DFT results

Within r²SCAN, monoclinic SrVO₂(PO₄) (space group P2₁/c) is found to have a phonon entropy Sph(50 K) of 11.7 J/(mol K), a phonon entropy Sph(100 K) of 41.4 J/(mol K), a phonon entropy Sph(200 K) of 105.3 J/(mol K), a phonon entropy Sph(298 K) of 160.2 J/(mol K), a phonon entropy Sph(600 K) of 284.4 J/(mol K) and a phonon entropy Sph(1000 K) of 389.7 J/(mol K).
Within r²SCAN, YMgRh (space group P-62m) is found to have an energy above the hull (EAH) of 8 meV per atom, an energy of cohesion of 4.41 eV per atom, a DOS at the Fermi level of 0.52 per eV per atom, a γ_band of 3.66 mJ/(mol K²) and a density of 5.82 g/cc.
The (110) surface of WRh (space group P4/mmm) (9.7 Å film) was studied in PBEsol+DMFT, where its electronic specific heat coefficient equals 4.842 mJ/(mol K²).
Within PBEsol+DMFT, hexagonal Ir₇Pd₂ (space group P6̄2m) is found to have an electronic specific heat coefficient of 28.746 mJ/(mol K²).
monoclinic Mn(SCN)₂ (manganous thiocyanate) (space group C2/m) was studied in r2SCAN+rVV10, where its CV at 50 K equals 33.6 J/(mol K), its CV at 100 K equals 73.5 J/(mol K), its CV at 200 K equals 112.0 J/(mol K), its CV at 298 K equals 129.5 J/(mol K), its CV at 600 K equals 151.2 J/(mol K) and its CV at 1000 K equals 162.4 J/(mol K).
As measured, HfRh (phase not stated) has a Sommerfeld coefficient of 2.5 mJ/(mol K²) (annealed 2 h at 1300 °C, low-temperature specific heat). Within PBEsol+DMFT, HfRh (space group Pm-3m) is found to have an electronic specific heat coefficient of 4.316 mJ/(mol K²).
Within r²SCAN, Zr2Ti2C3 (space group C2/m) is found to have a CV at 50 K of 9.8 J/(mol K), a CV at 100 K of 44.8 J/(mol K), a CV at 200 K of 100.8 J/(mol K), a CV at 298 K of 131.6 J/(mol K), a CV at 600 K of 161.7 J/(mol K) and a CV at 1000 K of 169.4 J/(mol K).
Sc2Ir4GaAl (space group P4/mmm) was studied in r²SCAN, where its energy above the hull (EAH) equals 0.0 meV per atom, its energy of cohesion equals 6.36 eV per atom, its DOS at the Fermi level equals 0.07 per eV per atom, its γ_band equals 1.36 mJ/(mol K²), its density equals 13.27 g/cc and its heat of formation with spin-orbit effects included equals -0.959 eV per atom.
trigonal Ta₂V₂CN₃ (space group P3m1) was studied in PBEsol+DMFT, where its electronic specific heat coefficient equals 8.840 mJ/(mol K²).
anti-K2NiF4-type K₄OBr₂ was studied in r2SCAN+rVV10, where its CV at 50 K equals 91.0 J/(mol K), its CV at 100 K equals 133.7 J/(mol K), its CV at 200 K equals 159.6 J/(mol K), its CV at 298 K equals 167.3 J/(mol K), its CV at 600 K equals 172.9 J/(mol K) and its CV at 1000 K equals 173.6 J/(mol K).
La12Co6Cu (space group Im-3) was studied in PBEsol+DMFT at 600 K with a fixed double counting, where its magnetic-ion character at the poorer band edge in DMFT, set to 0 if gapless or if a wide band determines the gap equals 0.00 % and its electronic heat capacity coefficient by DMFT equals 64.2 mJ/(mol K²).
Within r²SCAN, SrAu2Ga (space group Pnma) is found to have an energy above the hull (EAH) of 30 meV per atom, an energy of cohesion of 3.54 eV per atom, a DOS at the Fermi level of 0.23 per eV per atom, a γ_band of 2.20 mJ/(mol K²), a density of 10.33 g/cc and a heat of formation with spin-orbit effects included of -0.675 eV per atom.
Ba4In2O (space group I41/amd) was studied in r²SCAN, where its energy above the hull (EAH) equals 10 meV per atom, its energy of cohesion equals 3.41 eV per atom, its DOS at the Fermi level equals 0.07 per eV per atom, its γ_band equals 1.26 mJ/(mol K²) and its density equals 5.64 g/cc.
monoclinic Sr₁₀Pd (space group C2/m) was studied in r²SCAN, where its energy above the hull (EAH) equals 0.0 meV per atom, its energy of cohesion equals 2.16 eV per atom, its DOS at the Fermi level equals 0.58 per eV per atom, its γ_band equals 15.1 mJ/(mol K²) and its density equals 2.83 g/cc.
orthorhombic V₂Fe₃Ni₃ (space group Pmmm) was studied in r²SCAN, where its energy above the hull (EAH) equals 46 meV per atom, its energy of cohesion equals 4.78 eV per atom, its DOS at the Fermi level equals 0.54 per eV per atom, its γ_band equals 10.08 mJ/(mol K²) and its density equals 8.08 g/cc.
Within r2SCAN+rVV10, trigonal Sn₃As₂Te₆ (space group P3̄) is found to have an energy above the hull (EAH) of 105 meV per atom, an energy of cohesion of 2.92 eV per atom, a DOS at the Fermi level of 0.07 per eV per atom, a γ_band of 1.9 mJ/(mol K²), a density of 5.82 g/cc and a heat of formation with spin-orbit effects included of -0.050 eV per atom.
Within r²SCAN, Cu2GaS3 (space group Cc) is found to have an energy above the hull (EAH) of 0.0 meV per atom, an energy of cohesion of 3.83 eV per atom, a DOS at the Fermi level of 0.50 per eV per atom, a γ_band of 7.02 mJ/(mol K²) and a density of 4.46 g/cc.
As measured, unstrained Co2B (I4/mcm) has a Sommerfeld coefficient of 13.401 mJ/(mol K²). Within PBEsol+DMFT, tetragonal Co₂B (dicobalt boride) (space group I4/mcm) (-0.5% axial strain in the [110] direction) is found to have an electronic specific heat coefficient of 32.07 mJ/(mol K²).
tetragonal Mo₅W₄Al (space group P4/mmm) was studied in PBEsol+DMFT, where its electronic specific heat coefficient equals 18.69 mJ/(mol K²).
wurtsalt ZnZrN₂ was studied in harmonic phonons in HSE06 (as a correction to r2SCAN's), where its S_vib (298 K, HSE06) equals 81.2 J/(mol K), its lattice heat capacity at 298 K from HSE06 harmonic phonons equals 77.2 J/(mol K), its HSE06 ratio of the top to the bottom of the first phonon gap (1 if gapless) equals 1.12, its HSE06 highest zone-center phonon frequency without the non-analytical correction equals 696 cm⁻¹, its frequency of the most unstable phonon mode in HSE06 (negative, or 0 if all modes are stable) equals 0 cm⁻¹ and its lowest ω_opt(Γ) from HSE06 (< 0 if imaginary) equals 103 cm⁻¹.
rhombohedral La₂Rh₅Zn₁₂ (space group R3̄m) was studied in r²SCAN, where its energy above the hull (EAH) equals 94 meV per atom, its energy of cohesion equals 3.20 eV per atom, its DOS at the Fermi level equals 0.45 per eV per atom, its γ_band equals 20.1 mJ/(mol K²) and its density equals 8.47 g/cc.
Within r2SCAN+rVV10, monoclinic Pb₃SbBr₃ (space group P2₁/m) is found to have a phonon entropy Sph(50 K) of 95.2 J/(mol K), a phonon entropy Sph(100 K) of 192.5 J/(mol K), a phonon entropy Sph(200 K) of 306.6 J/(mol K), a phonon entropy Sph(298 K) of 374.5 J/(mol K), a phonon entropy Sph(600 K) of 495.6 J/(mol K) and a phonon entropy Sph(1000 K) of 585.2 J/(mol K).
Within r²SCAN, tetragonal Nb₂Fe₅AlB₂ (space group P4/mbm) is found to have an energy above the hull (EAH) of 181 meV per atom, an energy of cohesion of 5.46 eV per atom, a DOS at the Fermi level of 0.29 per eV per atom, a γ_band of 6.9 mJ/(mol K²) and a density of 7.87 g/cc.
Within r2SCAN+U, Yb2NiIrO6 (space group C2/m) is found to have an energy above the hull (EAH) of 117 meV per atom, a DOS at the Fermi level of 0.54 per eV per atom, a γ_band of 12.8 mJ/(mol K²), a density of 10.11 g/cc and a heat of formation with spin-orbit effects included of -2.269 eV per atom.